Formula; Space group; Theory; Result
LaPtCuGa2; P4/nmm; r²SCAN; density of states at the Fermi energy 0.63 per eV per atom
Ce6MnSi2S14; P3; r²SCAN; mean atomic volume 23 Å³/atom
HfZrCoNi; Amm2; PET-OMat-S (machine-learned potential); min. optical phonon freq. at Γ (imag. as negative) 108.5 cm-1
RbZn2GaS4; C2/c; r²SCAN; net magnetization 0.0 Bohr magnetons per atom
Ce3Sn5; Cmcm; r²SCAN; theoretical band-gap energy 0.0 eV
CsBaAs; F-43m; HSE; theoretical minimum direct energy gap 1.63 eV
K3Li2AuF9; C2/m; r²SCAN; ΔEf -2.4 eV atom⁻¹
NiMnO2F2; P2/c; HSE; "largest sphere-integrated Mn moment magnitude 2.55 μ_B; largest sphere-integrated Ni moment magnitude 1.73 μ_B"
MnPd2Ag; I4/mmm; r²SCAN; "reflectivity at 450 nm 62 %; reflectivity at 550 nm 59 %; reflectivity at 633 nm 61 %; reflectivity at 650 nm 60 %"
Ba2NpTiS6; Fm-3m; r2SCAN+rVV10; mean atomic volume 25 Å³/atom
Sb3S4Cl; C2/m; HSE; "theoretical minimum direct energy gap 1.88 eV; theoretical Eg (with SOC) 1.84 eV; density 3.71 g/cm^3; energy above the convex hull of competing phases 44 meV atom⁻¹"
ZrSi2C3; Imm2; r²SCAN; "min. optical phonon freq. at Γ (imag. as negative) 177.3 cm-1; orientation-averaged phonon thermal conductivity at room temperature 43.54 W/m-K; κl,avg (300 K, no isotope scattering) 47.46 W/m-K"